Compound  Symmetry  Theory  Result
C10H8Br2HgN2S2  C2/c  r²SCAN+rVV10 shifted to the HSE06 gap  optical absorption edge at 1 μm⁻¹ (direct transitions only) 4.25 eV; theoretical onset energy in excess of the band gap E<sub>g</sub> 0.04 eV; optical absorption edge at 10 μm⁻¹ (direct transitions only) 4.32 eV; α<sub>dir</sub>(589 nm) 0.00 per μm; ideal solar cell efficiency for a 0.5 μm thick absorber with direct absorption only 0.0 %
K<sub>3</sub>VF<sub>6</sub>  C2/m  r²SCAN+U shifted to the HSE06 gap  optical absorption edge at 1 μm⁻¹ (direct transitions only) 7.41 eV; theoretical onset energy in excess of the band gap E<sub>g</sub> 3.71 eV; optical absorption edge at 10 μm⁻¹ (direct transitions only) 7.66 eV; α<sub>dir</sub>(589 nm) 0.00 per μm; ideal solar cell efficiency for a 0.5 μm thick absorber with direct absorption only 0.1 %
Li<sub>2</sub>SrNb<sub>2</sub>O<sub>7</sub>  Cmcm  r²SCAN shifted to the HSE06 gap  optical absorption edge at 1 μm⁻¹ (direct transitions only) 4.01 eV; theoretical onset energy in excess of the band gap E<sub>g</sub> 0.83 eV; optical absorption edge at 10 μm⁻¹ (direct transitions only) 4.32 eV; α<sub>dir</sub>(589 nm) 0.00 per μm; ideal solar cell efficiency for a 0.5 μm thick absorber with direct absorption only 1.0 %
Rb<sub>2</sub>Mn<sub>2</sub>C<sub>12</sub>O<sub>12</sub>·2H<sub>2</sub>O  P2<sub>1</sub>/c  r²SCAN+rVV10 shifted to the HSE06 gap  optical absorption edge at 1 μm⁻¹ (direct transitions only) 3.39 eV; theoretical onset energy in excess of the band gap E<sub>g</sub> 0.00 eV; α<sub>dir</sub>(589 nm) 0.00 per μm; ideal solar cell efficiency for a 0.5 μm thick absorber with direct absorption only 0.8 %
Rb<sub>3</sub>Pd<sub>2</sub>F<sub>7</sub>  I4/mmm  r²SCAN shifted to the HSE06 gap  optical absorption edge at 1 μm⁻¹ (direct transitions only) 3.96 eV; theoretical onset energy in excess of the band gap E<sub>g</sub> 0.17 eV; optical absorption edge at 10 μm⁻¹ (direct transitions only) 3.96 eV; α<sub>dir</sub>(589 nm) 0.00 per μm; ideal solar cell efficiency for a 0.5 μm thick absorber with direct absorption only 0.0 %
C10H22O2  P21/c  r²SCAN+rVV10 shifted to the HSE06 gap  optical absorption edge at 1 μm⁻¹ (direct transitions only) 7.65 eV; theoretical onset energy in excess of the band gap E<sub>g</sub> 0.14 eV; optical absorption edge at 10 μm⁻¹ (direct transitions only) 8.77 eV; α<sub>dir</sub>(589 nm) 0.00 per μm; ideal solar cell efficiency for a 0.5 μm thick absorber with direct absorption only 0.0 %
Ca<sub>3</sub>MgO<sub>4</sub>  P4/mmm  r²SCAN shifted to the HSE06 gap  optical absorption edge at 1 μm⁻¹ (direct transitions only) 5.87 eV; theoretical onset energy in excess of the band gap E<sub>g</sub> 0.35 eV; optical absorption edge at 10 μm⁻¹ (direct transitions only) 6.08 eV; α<sub>dir</sub>(589 nm) 0.00 per μm; ideal solar cell efficiency for a 0.5 μm thick absorber with direct absorption only 0.0 %
Sr2BiScO6  R-3  r²SCAN shifted to the HSE06 gap  optical absorption edge at 1 μm⁻¹ (direct transitions only) 4.10 eV; theoretical onset energy in excess of the band gap E<sub>g</sub> 0.32 eV; optical absorption edge at 10 μm⁻¹ (direct transitions only) 4.44 eV; α<sub>dir</sub>(589 nm) 0.00 per μm; ideal solar cell efficiency for a 0.5 μm thick absorber with direct absorption only 0.0 %
Ni(NH<sub>3</sub>)<sub>2</sub>C<sub>2</sub>O<sub>4</sub>  C2/c  r²SCAN+U+rVV10 shifted to the HSE06 gap  optical absorption edge at 1 μm⁻¹ (direct transitions only) 4.48 eV; theoretical onset energy in excess of the band gap E<sub>g</sub> 0.18 eV; optical absorption edge at 10 μm⁻¹ (direct transitions only) 5.61 eV; α<sub>dir</sub>(589 nm) 0.00 per μm; ideal solar cell efficiency for a 0.5 μm thick absorber with direct absorption only 0.0 %
K<sub>3</sub>Na<sub>2</sub>ReO<sub>6</sub>  C2/m  r²SCAN shifted to the HSE06 gap  optical absorption edge at 1 μm⁻¹ (direct transitions only) 3.96 eV; theoretical onset energy in excess of the band gap E<sub>g</sub> 0.29 eV; optical absorption edge at 10 μm⁻¹ (direct transitions only) 4.29 eV; α<sub>dir</sub>(589 nm) 0.00 per μm; ideal solar cell efficiency for a 0.5 μm thick absorber with direct absorption only 0.1 %
RbLaMgBr<sub>6</sub>  P-31c  r²SCAN+rVV10 shifted to the HSE06 gap  optical absorption edge at 1 μm⁻¹ (direct transitions only) 5.51 eV; theoretical onset energy in excess of the band gap E<sub>g</sub> 0.03 eV; optical absorption edge at 10 μm⁻¹ (direct transitions only) 5.63 eV; α<sub>dir</sub>(589 nm) 0.00 per μm; ideal solar cell efficiency for a 0.5 μm thick absorber with direct absorption only 0.0 %
Ca2AlNbO6  I4/m  r²SCAN shifted to the HSE06 gap  optical absorption edge at 1 μm⁻¹ (direct transitions only) 5.01 eV; theoretical onset energy in excess of the band gap E<sub>g</sub> 0.13 eV; optical absorption edge at 10 μm⁻¹ (direct transitions only) 5.45 eV; α<sub>dir</sub>(589 nm) 0.00 per μm; ideal solar cell efficiency for a 0.5 μm thick absorber with direct absorption only 0.0 %
Sr<sub>3</sub>P<sub>2</sub>S<sub>8</sub>  R-3c  r²SCAN+rVV10 shifted to the HSE06 gap  optical absorption edge at 1 μm⁻¹ (direct transitions only) 4.05 eV; theoretical onset energy in excess of the band gap E<sub>g</sub> 0.15 eV; optical absorption edge at 10 μm⁻¹ (direct transitions only) 4.58 eV; α<sub>dir</sub>(589 nm) 0.00 per μm; ideal solar cell efficiency for a 0.5 μm thick absorber with direct absorption only 0.0 %
Cs<sub>2</sub>Bi<sub>2</sub>Ga<sub>2</sub>O<sub>7</sub>  P-3m1  r²SCAN shifted to the HSE06 gap  optical absorption edge at 1 μm⁻¹ (direct transitions only) 4.72 eV; theoretical onset energy in excess of the band gap E<sub>g</sub> 0.08 eV; optical absorption edge at 10 μm⁻¹ (direct transitions only) 4.87 eV; α<sub>dir</sub>(589 nm) 0.00 per μm; ideal solar cell efficiency for a 0.5 μm thick absorber with direct absorption only 0.0 %
CsRbHfF6  P-31c  r²SCAN shifted to the HSE06 gap  optical absorption edge at 1 μm⁻¹ (direct transitions only) 9.00 eV; theoretical onset energy in excess of the band gap E<sub>g</sub> 0.26 eV; optical absorption edge at 10 μm⁻¹ (direct transitions only) 10.02 eV; α<sub>dir</sub>(589 nm) 0.00 per μm; ideal solar cell efficiency for a 0.5 μm thick absorber with direct absorption only 0.0 %
SeBrCl<sub>3</sub>  Cc  r²SCAN+rVV10 shifted to the HSE06 gap  optical absorption edge at 1 μm⁻¹ (direct transitions only) 3.37 eV; theoretical onset energy in excess of the band gap E<sub>g</sub> 0.11 eV; optical absorption edge at 10 μm⁻¹ (direct transitions only) 3.57 eV; α<sub>dir</sub>(589 nm) 0.00 per μm; ideal solar cell efficiency for a 0.5 μm thick absorber with direct absorption only 1.8 %
Rb<sub>5</sub>NbS<sub>4</sub>F<sub>2</sub>  Amm2  r²SCAN+rVV10 shifted to the HSE06 gap  optical absorption edge at 1 μm⁻¹ (direct transitions only) 3.65 eV; theoretical onset energy in excess of the band gap E<sub>g</sub> 0.03 eV; optical absorption edge at 10 μm⁻¹ (direct transitions only) 3.84 eV; α<sub>dir</sub>(589 nm) 0.00 per μm; ideal solar cell efficiency for a 0.5 μm thick absorber with direct absorption only 0.7 %
Ba<sub>2</sub>Fe<sub>2</sub>O<sub>5</sub> (dibarium ferrite)  Imma  r²SCAN+U shifted to the HSE06 gap  optical absorption edge at 1 μm⁻¹ (direct transitions only) 3.52 eV; theoretical onset energy in excess of the band gap E<sub>g</sub> 0.35 eV; optical absorption edge at 10 μm⁻¹ (direct transitions only) 3.79 eV; α<sub>dir</sub>(589 nm) 0.00 per μm; ideal solar cell efficiency for a 0.5 μm thick absorber with direct absorption only 1.3 %
C<sub>6</sub>H<sub>6</sub>NO<sub>6</sub>P  P2<sub>1</sub>  r²SCAN+rVV10 shifted to the HSE06 gap  optical absorption edge at 1 μm⁻¹ (direct transitions only) 3.75 eV; theoretical onset energy in excess of the band gap E<sub>g</sub> 0.00 eV; optical absorption edge at 10 μm⁻¹ (direct transitions only) 3.82 eV; α<sub>dir</sub>(589 nm) 0.00 per μm; ideal solar cell efficiency for a 0.5 μm thick absorber with direct absorption only 0.4 %
CdNiCl4  C2/m  r²SCAN+U+rVV10 shifted to the HSE06 gap  optical absorption edge at 1 μm⁻¹ (direct transitions only) 4.58 eV; theoretical onset energy in excess of the band gap E<sub>g</sub> 0.17 eV; optical absorption edge at 10 μm⁻¹ (direct transitions only) 4.93 eV; α<sub>dir</sub>(589 nm) 0.00 per μm; ideal solar cell efficiency for a 0.5 μm thick absorber with direct absorption only 0.0 %
K<sub>2</sub>SrI<sub>2</sub>Cl<sub>2</sub>  I4/mmm  r²SCAN+rVV10 shifted to the HSE06 gap  optical absorption edge at 1 μm⁻¹ (direct transitions only) 4.80 eV; theoretical onset energy in excess of the band gap E<sub>g</sub> 0.04 eV; optical absorption edge at 10 μm⁻¹ (direct transitions only) 5.86 eV; α<sub>dir</sub>(589 nm) 0.00 per μm; ideal solar cell efficiency for a 0.5 μm thick absorber with direct absorption only 0.0 %
Li2BeSiS4  I-4  r²SCAN shifted to the HSE06 gap  optical absorption edge at 1 μm⁻¹ (direct transitions only) 4.99 eV; theoretical onset energy in excess of the band gap E<sub>g</sub> 0.75 eV; optical absorption edge at 10 μm⁻¹ (direct transitions only) 5.40 eV; α<sub>dir</sub>(589 nm) 0.00 per μm; ideal solar cell efficiency for a 0.5 μm thick absorber with direct absorption only 0.0 %
BiScIn2O6  R3  r²SCAN shifted to the HSE06 gap + spin-orbit coupling  optical absorption edge at 1 μm⁻¹ (direct transitions only) 3.57 eV; theoretical onset energy in excess of the band gap E<sub>g</sub> 0.00 eV; optical absorption edge at 10 μm⁻¹ (direct transitions only) 3.77 eV; α<sub>dir</sub>(589 nm) 0.00 per μm; ideal solar cell efficiency for a 0.5 μm thick absorber with direct absorption only 1.0 %
CsBe2SbCl8  R-3  r²SCAN+rVV10 shifted to the HSE06 gap  optical absorption edge at 1 μm⁻¹ (direct transitions only) 4.33 eV; theoretical onset energy in excess of the band gap E<sub>g</sub> 0.09 eV; optical absorption edge at 10 μm⁻¹ (direct transitions only) 4.33 eV; α<sub>dir</sub>(589 nm) 0.00 per μm; ideal solar cell efficiency for a 0.5 μm thick absorber with direct absorption only 0.0 %